CoMg2Sn in P6_3/mmc by r2SCAN meta-GGA → atomic volume 18 Å^3/atom